Computed values

* LiCa3NbN4 in C2/c: r2SCAN meta-GGA density 3.12 g/cm³, energy relative to competing phases 35 meV atom⁻¹, cohesive energy of the solid 4.92 eV per atom
* Ni1 Pd3 S4 in P4₂/m, No. 84: r2SCAN meta-GGA density 6.28 g/cm³, energy relative to competing phases -16 meV atom⁻¹, cohesive energy of the solid 4.08 eV per atom
* La1 Ni2 Si2 in I4/mmm, No. 139: r2SCAN meta-GGA density 6.37 g/cm³, cohesive energy of the solid 5.29 eV per atom, D(EF) 0.71 per eV per atom
* Cr2 O6 Os1 in P4₂/mnm, No. 136: r2SCAN+U density 7.12 g/cm³, D(EF) 0.362 per eV per atom
* Al1 H1 S2 in Pmn2₁, No. 31: r2SCAN meta-GGA density 1.96 g/cm³, cohesive energy of the solid 3.77 eV per atom
* TiCoP in Pnma: DFT (PBE) density 6.24 g/cm³, energy relative to competing phases -170 meV atom⁻¹, cohesive energy of the solid 5.75 eV per atom, D(EF) 0.20 per eV per atom
* HfSiSe4 in I41/amd: r2SCAN meta-GGA density 5.913 g/cm³, mean nearest-neighbour (NN) spacing 2.347 Å, lattice parameter along the a axis 8.654 Å, unit cell dimension c 7.836 Å, average distance from the Se site to the atoms in its nearest-neighbour shell 2.264 Å
* Cd1 Ir1 Sc2 in Fm-3m, No. 225: r2SCAN meta-GGA density 8.76 g/cm³, cohesive energy of the solid 4.73 eV per atom, D(EF) 0.54 per eV per atom